compound & symmetry & functional & result \\
\hline
Li$_{13}$Sn$_{5}$ & P-3m1, No. 164 & r2SCAN & volume of the conventional unit cell (Z = 1) 324.0 Å³ \\
CaGa$_{5}$ & Immm, No. 71 & r2SCAN & conventional cell volume (Z = 2) 237.8 Å³ \\